Task: estimate the r2SCAN+rVV10 result for α-NaFeO2-type SrHfN$_2$.
Answer: unit cell volume (hexagonal axes) 169.8 Å³, number of atoms in the cell 12 and volume per atom 14.15 Å³

Q: What does MACE-MPA-0 (machine-learned potential) give for KNaGa2Te4 [I422]?
A: The unit cell volume is 509.1 Å³ and the number of formula units Z is 2.

Task: estimate the r2SCAN+rVV10 result for Cd3In2Se6 [P-3m1].
Answer: unit cell volume (Z = 1) 312.5 Å³

Q: What does r2SCAN meta-GGA give for Y3Ga3Al2 [Cmcm]?
A: The unit cell volume (Z = 4) is 680.6 Å³.

Q: What does SevenNet-l3i5 (machine-learned potential) give for Hf$_4$TiCN$_4$ [R3m]?
A: The unit cell volume (hexagonal axes) is 343.5 Å³ and the number of formula units Z is 3.

Task: estimate the rVV10 result for ErPO4 [I41/amd].
Answer: unit cell volume 288.2 Å³ and number of atoms in the cell 24

Q: What does r2SCAN+rVV10 give for Sc$_5$GeTe$_4$ [R$\bar{3}$m]?
A: The unit cell volume (hexagonal axes, 30 atoms) is 730.5 Å³.

Task: estimate the r2SCAN meta-GGA result for HfPd$_5$Zn [P4/mmm].
Answer: unit cell volume (Z = 1) 112.3 Å³